Simulation summary

We ran PET-OMat-S (machine-learned potential) on TiCoNi2Si8 (Cmmm) and found that its unit cell volume (Z = 2) is 339.8 Å³.
When MgB₂C₂ (No. 64) is calculated with PBEsol, the cell volume (80 atoms) is 758.4 Å³.
We ran WC on Pd₃Ta (No. 221) and found that its cell volume (Z = 1) is 60.62 Å³ and its volume per atom is 15.16 Å³.
When In₂Li₃ (No. 166) is calculated with PW91, the unit cell volume (hexagonal axes) is 289.8 Å³ and the number of formula units Z is 3.
When BaSr(O2)2 (P4/mmm) is calculated with HSE06, the volume of the conventional unit cell is 92.22 Å³ and the number of formula units Z is 1.
When GaIn₂P₃ (No. 8) is calculated with MACE-MPA-0 (machine-learned potential), the cell volume is 592.8 Å³, the number of formula units Z is 4 and the volume per atom is 24.70 Å³.
When ScMgCs₂Cl₆ (No. 187) is calculated with r2SCAN+rVV10, the volume of the conventional unit cell is 554.6 Å³ and the number of formula units Z is 2.
When GaTi₄O₂S (No. 187) is calculated with r2SCAN, the unit cell volume is 99.20 Å³ and the number of formula units Z is 1.
When YPb2NbO6 (C2/m) is calculated with LDA, the unit cell volume (20 atoms) is 277.7 Å³.
We ran r2SCANh on TiHfO₄ (No. 15) and found that its volume of the unit cell (24 atoms) is 250.1 Å³.
We ran SCAN on NbZrP₂ (No. 160) and found that its unit-cell volume (hexagonal axes) is 206.7 Å³ and its number of atoms in the cell is 12.
When CH₆F₆N₃Bi (No. 166) is calculated with r2SCAN+D3(BJ), the volume of the conventional unit cell (hexagonal axes) is 1043 Å³ and the number of formula units Z is 6.